Simulation summary

At the r2SCAN shifted to the HSE06 gap level, Sr2Sb2O2S3 [C2/m] shows a computed onset above band gap of 0.13 eV, an onset of direct absorption at 10 per μm of 2.51 eV, a direct absorption at 589 nm of 5.0 per μm and an efficiency of an ideal solar cell 0.5 μm thick by direct absorption of 24.7 %.

At the r2SCAN meta-GGA level, La5Pb3Se [P63/mcm, no. 193] shows a lattice constant a of 9.717 Å and a lattice constant c of 7.234 Å.

At the HSE06 hybrid DFT level, a neutral Ni monovacancy in Rh2NiInC [P4/mmm, no. 123] (30 atoms per supercell) shows a density of states within about 0.4 eV of the Fermi level of 0.280 states/eV per atom.

According to optB88-vdW, ZnSc2In [Pmmm, no. 47] has a density of states within about 0.2 eV of the Fermi level of 0.759 states/eV per atom, a mean Fermi velocity of 2.753 10⁵ m/s, a Drude plasma energy (mean over directions) of 3.083 eV and a resistivity times mean free path, ρλ (mean over directions) of 18.79 10⁻¹⁶ Ω m².

According to r2SCAN+U+rVV10, NiSb2F12 [P-1, no. 2] (at 300 kelvin) has a median free path (heat carriers) of 11 nm, a median speed (heat carriers) of 1.9 km/s and a median lifetime (heat carriers) of 5.6 ps.

According to HSE06 hybrid DFT, K2NaBr3 [Immm, no. 71] has a computed band gap of 5.34 eV.

According to r2SCAN meta-GGA, ScAu2Ga [P63/mmc, no. 194] has a computed band gap of 0.00 eV.

At the r2SCAN meta-GGA level, Fr2KYCl6 [Fm-3m, no. 225] shows a r2SCAN gap without the coupling of 5.78 eV.